* ZnSmCsTe3 [Cmcm, no. 63]: HSE06 (remark: 4f levels left out) computed band gap 2.02 eV
* MnPO4F [P-1, no. 2], calculated at 300 K: r²SCAN+U a-axis lattice thermal conductivity of a single 100 nm grain 7.9 W/mK, intragrain lattice thermal conductivity along b for a grain size of 100 nm 8.3 W/mK, κ_L ∥ c (within one 100 nm grain) 8.9 W/mK
* AmK2P4O12 [I-4, no. 82]: r2SCAN hull distance 42 meV/atom, cohesive energy per atom 5.25 eV atom⁻¹, calculated density 3.75 g/cm3, spin-orbit-corrected formation energy per atom -2.518 eV atom⁻¹
* Sc6SeS5 [C2/m, no. 12]: r2SCAN average QTAIM charge of Sc 1.62 e, average QTAIM charge of Se -1.45 e, average QTAIM charge of S -1.65 e
* AlBP2 [Pmn21, no. 31]: AM05 V/N 15.5 Å3/atom
* AlIrMnHf [I-4m2, no. 119]: r2SCAN hull distance 46 meV/atom, cohesive energy per atom 5.79 eV atom⁻¹, calculated density 11.91 g/cm3, spin-orbit-corrected formation energy per atom -0.719 eV atom⁻¹
* AgInTe2 (silver indium ditelluride) [I-42d, no. 122], Mg-for-In substitution (MgIn), under the most favorable growth conditions for the defect: r²SCAN+rVV10 with HSE06 band edges formation energy (charge 0, Fermi level at VBM) 0.72 eV, formation energy (charge -1, Fermi level at VBM) 0.75 eV
* GaZn2Fe5 [I4/mmm, no. 139]: r2SCAN average QTAIM charge of Fe 0.06 e, average QTAIM charge of Zn -0.10 e, average QTAIM charge of Ga -0.10 e